Calculated properties

CaO<sub>11</sub>V<sub>4</sub> [C2/m, #12] / Boltzmann equation in the hybrid HSE06 (remark: relaxed again to an a axis 6% longer than its try's) / average frequency-normalised phonon broadening at 300 K at the HSE06 level 8.8 %